DFT results

Compound	Symmetry	Functional	Result
AlRu$_4$Si$_3$	I4/mmm	r²SCAN	interband part of Im ε(ω) at a photon energy of 0.5 eV 16; interband part of Im ε(ω) at a photon energy of 0.75 eV 4.3; interband part of Im ε(ω) at a photon energy of 1 eV 2.0; interband part of Im ε(ω) at a photon energy of 1.25 eV 1.5; interband part of Im ε(ω) at a photon energy of 1.5 eV 2.6; interband part of Im ε(ω) at a photon energy of 2 eV 7.1
ordered Ba$_{0.5}$Sr$_{0.5}$Mg	Fm-3m	r²SCAN	interband part of Im ε(ω) at a photon energy of 3 eV 5.9; interband part of Im ε(ω) at a photon energy of 5 eV 2.2